Simulation summary

Calculations on the Ag vacancy in AgBaScSe3 (space group P2_1/m, #11) (at the defect's most favorable μ limit) with r²SCAN+rVV10 with HSE06 band edges yield a formation energy at the VBM for charge state 0 of 0.80 eV and a formation energy at the VBM for charge state -1 of 0.82 eV.
Calculations on Cr2Se2Te (space group Immm, #71) with r²SCAN yield an EFG V_zz (Cr) of 0.36 ×10²¹ V/m², an asymmetry parameter η of the Cr EFG tensor of 0.80, a Cr quadrupolar coupling constant C_Q (absolute value) of 1.32 MHz, a highest ν_NQR(Cr) of 0.727 MHz, an EFG V_zz (Te) of -14.8 ×10²¹ V/m² and an asymmetry parameter η of the Te EFG tensor of 0.11.
Calculations on C2H3KN8O2 (space group P-1, #2) with r²SCAN+rVV10 yield an EFG V_zz (K) of 0.78 ×10²¹ V/m², an asymmetry parameter η of the K EFG tensor of 0.67, a K quadrupolar coupling constant C_Q (absolute value) of 1.13 MHz and a highest ν_NQR(K) of 0.606 MHz.
With r²SCAN+SOC, we obtain for AgPS (space group Pnma) (remark: The undoped crystal's own electrons and holes change the coefficient by 10 μV/K or more up to 10¹⁹ per cm³ at 600 K and up to 10²⁰ at 900 K, and the second set's often at heavier doping and lower temperature too. Those values, of which some even have their sign reversed, hang on the gap, and on giving electrons and holes the same relaxation time. r2SCAN usually makes a gap too narrow. HSE06 gives these bands a gap of 0.89 eV) a 300 K conductivity-to-relaxation-time ratio (undoped) of 0.0044 ×10¹⁸ per Ω m s, a 600 K conductivity-to-relaxation-time ratio (undoped) of 0.34 ×10¹⁸ per Ω m s and a 900 K conductivity-to-relaxation-time ratio (undoped) of 1.8 ×10¹⁸ per Ω m s.
With r²SCAN+rVV10, we obtain for CrRb4S4 (space group P4_2/nmc, #137) a site-projected magnetic moment of Cr of 1.82 Bohr magnetons.
With r²SCAN+U, we obtain for AgCrO6Se2 (space group Pna2_1, #33) a formation energy relative to the convex hull of 0.0 meV/atom and a D_calc of 4.99 g cm⁻³.
Calculations on Ca3SnTe4 (space group R-3m, #166) (temperature: 600, bands: hse06, carriers: holes, doping: 19) with AMSET without the carriers' screening of phonons (r²SCAN's bands fitted to HSE06's, with spin-orbit coupling) yield a hole mobility at 600 K (AMSET) of 7 cm²/(V s), an AMSET hole mobility along the second-best axis at 600 K of 6 cm²/(V s), a Fröhlich scattering fraction for holes in the impurity-free crystal at 600 K of 100 %, a hole POP scattering rate at 600 K (undoped crystal) of 354.9 per ps, an AMSET-calculated mobility at 600 K for a hole concentration of 10¹⁹ cm⁻³ of 7 cm²/(V s) and an AMSET-predicted p-type electrical conductivity at a carrier density of 10¹⁹ cm⁻³ and T = 600 K of 10 S/cm.
With r²SCAN+U, we obtain for CaNi3O14P4 (space group P2_1/c, #14) an average on-site force constant of Ca of 79 N/m, an average on-site force constant of Ni of 186 N/m, an average on-site force constant of P of 1026 N/m and an average on-site force constant of O of 369 N/m.
Calculations on CrRu2V5 (space group I4/mmm, #139) with r²SCAN yield a V-3d N(E_F) per eV per V atom of 0.38, a Cr-3d N(E_F) per eV per Cr atom of 0.34 and a Ru-4d N(E_F) per eV per Ru atom of 0.18.
Calculations on PdSe2(001) (Pbca) on top of BaCu2O2(001) (I4_1/amd) with r²SCAN+rVV10 with HSE06 band edges yield an E_v(PdSe2) - E_v(BaCu2O2) of 0.612 eV.
With AM05+SOC, we obtain for Al3Cu3Ir2 (space group P3m1, #156) (+1.5% isotropic strain within the (0001) plane) a DOS within ~0.2 eV of E_F of 0.328 states/eV per atom.
Calculations on F10Ra4Rb (space group I4/mmm, #139) with r²SCAN yield a magnetization of 0.035 T and a DOS spin polarization at E_F of -100 %.
With r²SCAN+rVV10, we obtain for C10H10CaO8S2 (space group P-1) an effective mass of electrons in the layer plane of 3.6 m0, an electron density-of-states effective mass of 3.5 m0, a conduction band effective density of states N_c at room temperature of 1.7e+20 cm^-3, a ΔE to next CB of 0.14 eV, a valence-band hole effective mass of 7.3 m0 and an intralayer hole effective mass of 5.7 m0.
Calculations on CuNb3O8 (space group P2_1/c, #14) with r²SCAN+SOC (remark: The undoped crystal's own electrons and holes change the coefficient by 10 μV/K or more up to 10¹⁹ per cm³ at 600 K and up to 10²⁰ at 900 K, and the second set's often at heavier doping and lower temperature too. Those values, of which some even have their sign reversed, hang on the gap, and on giving electrons and holes the same relaxation time. r2SCAN usually makes a gap too narrow. HSE06 gives these bands a gap of 1.76 eV; The holes are so heavy that they may hop rather than move in bands, which the calculation assumes) yield an intrinsic thermopower at 600 K with a scattering rate proportional to the density of states of -339 μV/K and an intrinsic thermopower at 900 K with a scattering rate proportional to the density of states of -266 μV/K.
Calculations on a (02-21) slab of Al2Ca3O6 (space group R3c, #161) with r²SCAN yield a surface energy γ of 1.41 J m-2.
With r²SCAN, we obtain for the (110) surface of Na2In (space group C2221) (ending in Na over Na and Na) a tensile surface stress τ averaged over in-plane directions of 0.3 N/m.